[r2SCAN with HSE06 band edges] alpha-La2WO6, fluorine substitutional on oxygen, 2a site, fractional coordinates 0, 0.01, 0.54, growth limit where the defect forms most readily (remark: further charges may be stable): defect formation energy at the valence band maximum (q = +1) = -3.42 eV, defect formation energy at the valence band maximum (q = 0) = 0.10 eV